trigonal HfZr4TaN6 (P3m1) by DFT (PBEsol) -> volume of the unit cell (Z = 1) 137.5 Å³
hexagonal TiNiP (P63/mmc) by PET-OMat-S (machine-learned potential) -> volume of the unit cell 79.77 Å³, number of formula units Z 2
Pb3Sn2SSe4 (R3m) by r2SCAN meta-GGA -> volume of the unit cell (hexagonal axes) 840.8 Å³, number of formula units Z 3, volume per atom 28.03 Å³
monoclinic RaAsS3 (C2/m) by r2SCAN+rVV10 -> volume of the unit cell (20 atoms) 559.4 Å³, volume per atom 27.97 Å³
Li2HPO4 (Pmn21) by DFT (PBEsol) -> volume of the unit cell (16 atoms) 157.8 Å³
orthorhombic MnNi4 (Cmmm) by r2SCAN meta-GGA -> volume of the unit cell (Z = 4) 221.0 Å³
wurtzite GaAs by revPBE -> volume of the unit cell 97.90 Å³, number of formula units Z 2
tetragonal Nb8V (I4/mmm) by PET-MAD-S 1.6 (machine-learned potential) -> volume of the unit cell (18 atoms) 319.1 Å³
tetragonal ordered Rb1.5K0.5Se (P-4m2) by DFT-LDA -> volume of the unit cell (6 atoms) 229.8 Å³
monoclinic Ag2MgSiSeTe3 (Cm) by DFT (PBEsol) -> volume of the unit cell 461.9 Å³, number of formula units Z 2
orthorhombic CoCuAu8 (Cmmm) by r2SCAN meta-GGA (remark: not the ground state) -> volume of the unit cell (Z = 2) 328.8 Å³, volume per atom 16.44 Å³
cubic Ti3PtO (Pm-3m) by SevenNet-0 (machine-learned potential) -> volume of the unit cell (5 atoms) 68.92 Å³
monoclinic Cd4(OH)S3Br (P21/m) by HSE06+D3 -> volume of the unit cell 439.2 Å³, number of atoms in the cell 20
tetragonal Fe5Al4Ge (P4/mmm) by HSE06 hybrid DFT (remark: doubtful: the cell isn't fully relaxed) -> volume of the unit cell 122.8 Å³, number of formula units Z 1, volume per atom 12.28 Å³
tetragonal SnCuO2 (P4mm) by vdW-DF2 -> volume of the unit cell (Z = 1) 70.00 Å³, volume per atom 17.50 Å³
hcp Hf (P63/mmc) by DFT (PBE) -> volume of the unit cell (2 atoms) 45.14 Å³
trigonal Cs2YScO4 (P-3m1) by DFT (PBEsol) -> volume of the unit cell 135.0 Å³, number of formula units Z 1
forsterite (Mg2SiO4) (Pnma) by HSEsol -> volume of the unit cell (28 atoms) 283.9 Å³
tetragonal TiCr5Al2 (P-4m2) by r2SCAN meta-GGA -> volume of the unit cell 99.78 Å³, number of atoms in the cell 8
rhombohedral Ge4Si3C (R3m) by r2SCAN meta-GGA -> volume of the unit cell (hexagonal axes) 454.5 Å³, number of formula units Z 3
tetragonal UAsTe (P4/nmm) by HSE06 hybrid DFT -> volume of the unit cell 152.1 Å³, number of atoms in the cell 6, volume per atom 25.34 Å³
tetragonal MgZrO3 (I4/mcm) by DFT (PBE) -> volume of the unit cell (20 atoms) 252.3 Å³, volume per atom 12.62 Å³
orthorhombic HfTi2ZrSi4 (Pmmm) by PET-OMAD-S (machine-learned potential) -> volume of the unit cell 125.7 Å³, number of formula units Z 1, volume per atom 15.72 Å³
cubic LiMgPdAu (F-43m) by PET-OMat-S (machine-learned potential) -> volume of the unit cell 260.6 Å³, number of formula units Z 4
trigonal Ti3Fe2Co4GaGe2 (P3m1) by r2SCAN meta-GGA -> volume of the unit cell 147.0 Å³, number of formula units Z 1, volume per atom 12.25 Å³
tetragonal InScB2Sb4 (I-42m) by DFT (PBEsol) -> volume of the unit cell 377.9 Å³, number of atoms in the cell 16
orthorhombic Zr3NiO (Cmcm) by r2SCAN+rVV10 -> volume of the unit cell (Z = 4) 318.1 Å³
cubic Li2ZnAl (F-43m) by DFT (PBE) -> volume of the unit cell 240.0 Å³, number of formula units Z 4
orthorhombic Y3BiO4Se2 (Amm2) by SevenNet-l3i5 (machine-learned potential) -> volume of the unit cell 368.4 Å³, number of formula units Z 2, volume per atom 18.42 Å³
RaCaPd2O6 (P3m1) by PET-MAD-S 1.6 (machine-learned potential) -> volume of the unit cell 145.2 Å³, number of formula units Z 1
Nb2Ti2CN2 (Imm2) by optB88-vdW -> volume of the unit cell (Z = 2) 164.1 Å³, volume per atom 11.72 Å³
monoclinic Ge8Si7C (Cm) by DFT-LDA -> volume of the unit cell 622.6 Å³, number of formula units Z 2